Formula  Space group  Functional  Cr spin moment magnitude (with SOC) [Bohr magnetons]
CrTe2I  No. 12  r²SCAN+rVV10  3.18